DFT results

When gamma-magnesium orthogermanate is calculated with PBEsol, the cell volume is 563.7 Å³ and the number of formula units Z is 8.

When Ni2PdS4 (space group Cmmm) is calculated with MS1, the cell volume (Z = 2) is 220.9 Å³.

We ran r2SCAN on Y2Au2ZnHg2 (space group Cm) and found that its cell volume is 302.3 Å³ and its number of atoms in the cell is 14.

When PbSn (space group P63/mmc) is calculated with PET-MAD-S 1.6 (machine-learned potential), the cell volume (Z = 2) is 130.0 Å³ and the volume per atom is 32.50 Å³.

We ran LDA on Ti2Cd (space group P63/mmc) (remark: doubtful) and found that its cell volume (Z = 2) is 103.3 Å³.

We ran PBEsol on rubidium hexafluorostannate (space group Fm-3m) and found that its cell volume (36 atoms) is 681.7 Å³ and its volume per atom is 18.94 Å³.

When ZnHfF6 (space group Fm-3m) is calculated with r2SCAN+rVV10, the cell volume (Z = 4) is 513.6 Å³ and the volume per atom is 16.05 Å³.

When Tm2GeS (space group R-3m) is calculated with r2SCAN, the cell volume (hexagonal axes) is 267.6 Å³, the number of formula units Z is 3 and the volume per atom is 22.30 Å³.